Within r²SCAN, Zr2Zn2Ga [C2/m] is found to have a plasma energy of 2.89 eV, a Fermi velocity vF (rms) of 3.76 ×10⁵ m/s, a figure of merit ρ0λ of 23.4 ×10⁻¹⁶ Ω m², a plasma frequency along the direction where it is lowest of 2.39 eV, a largest principal plasma frequency of 3.42 eV and a product of resistivity and electron mean free path along the most favourable axis of 17.5 ×10⁻¹⁶ Ω m².

RbEr(SeO3)Cl2 [P21/c] was studied in r²SCAN, where its elastic constant C46 equals -2.8 GPa.

CaMnAmTiO6 [Pc] was studied in r2SCAN+U, where its formation energy from the elements equals -3.06 eV atom⁻¹.

Within r2SCAN with HSE06 band edges, Y incorporated on the Ba sublattice in barium fluorotitanate [R-3m] (in the growth regime where the defect forms most readily) (remark: further charges may be stable) is found to have a formation energy at the VBM for charge state +1 of -3.93 eV.

CuNiSe2 [Pc] was studied in r²SCAN, where its 3d orbital population per Cu atom (occupied states) equals 9.6, its Cu 3d-band center vs. EF (occupied states) equals -2.86 eV, its 3d orbital population per Ni atom (occupied states) equals 8.7, its Ni 3d-band center vs. EF (occupied states) equals -2.14 eV, its 4p orbital population per Se atom (occupied states) equals 4.6 and its Se 4p-band center vs. EF (occupied states) equals -4.16 eV.

Within r²SCAN, ordered Ta0.5Nb0.5Si2 [C2/m] is found to have a dip position in the reflection spectrum of 700 nm and a R at the reflectance dip of 45 %.

KCa2(HPO4)(H2PO4)3·2H2O [P1] was studied in r²SCAN, where its ion-clamped dielectric constant equals 2.39, its ε_ionic equals 4.64, its refraction index equals 1.54, its birefringence equals 0.023, its sub-bandgap reflectance equals 0.046 and its electronic part of the polarisability (αel) equals 28.7 Å³ per formula unit. When H7KCa2(PO4)4(H2O)2 (phase not stated) is measured, the refractive index is 1.519 (at 589 nm, least principal value).

Cl incorporated on the Se sublattice in disodium triselenide [Pnma] (crystallographic site 4c, frac. coords. [0.25, 0.25, 0.84]) was studied in r2SCAN with HSE06 band edges (remark: further charges may be stable), where its (+1/-1) transition level above the valence band equals 0.40 eV and its (+1/-1) transition level below the conduction band equals 1.00 eV.